Computed values

At the self-consistent phonons (a learned potential corrected by r2SCAN+rVV10, on DFT's structure as the potential relaxed it when warm) level, Cs2Te2 [Cmmm] (temperature: 300) shows a minimum static SCPH frequency in the supercell at 300 K with a machine-learned potential corrected to r2SCAN of 20 1/cm, a static-limit frequency of the lowest-lying mode that doubles the unit cell, from SCPH at 300 K with a machine-learned potential corrected to the r2SCAN level of 25 1/cm, a static frequency of the lowest Γ-point optical phonon at 300 K from SCPH with an r2SCAN-corrected potential of 40 1/cm, a degree of anharmonicity at 300 K (SCPH, machine-learned potential corrected to r2SCAN+rVV10) of 0.28, a vibrational free energy at 300 K from SCPH with an r2SCAN-corrected potential of -96.7 meV per atom and a SCPH vibrational entropy S<sub>vib</sub> at 300 K (r2SCAN-corrected potential) of 226.4 J/(mol K).